Calculated properties

Al₂AsGa₄Sb₅ in P3m1, #156 was studied in r2SCAN0, where its volume of the unit cell equals 329.9 Å³ and its number of atoms in the cell equals 12. Cl₆Cs₂IrNa in Fm3̄m, #225 was studied in r2SCAN+D3(BJ), where its volume of the unit cell equals 1069 Å³, its number of formula units Z equals 4 and its volume per atom equals 26.73 Å³. Within r2SCAN meta-GGA, fcc platinum is found to have a volume of the unit cell (4 atoms) of 61.32 Å³. Within DFT (PBE), NaGdF4 in I41/amd is found to have a volume of the unit cell (Z = 4) of 339.8 Å³. Within DFT-LDA, Cu₅O₆Pb₂ in P3̄1m, #162 is found to have a volume of the unit cell of 166.8 Å³ and a number of atoms in the cell of 13. Within DFT (PBE), sinoite (disilicon dinitride oxide) is found to have a volume of the unit cell (Z = 4) of 243.7 Å³. AlGaIn₂O₄ in P312, #149 was studied in DFT (PBEsol), where its volume of the unit cell (24 atoms) equals 293.4 Å³. Within SevenNet-0 (machine-learned potential), AgAsBa in P6̄m2, #187 is found to have a volume of the unit cell (Z = 1) of 86.97 Å³ and a volume per atom of 28.99 Å³.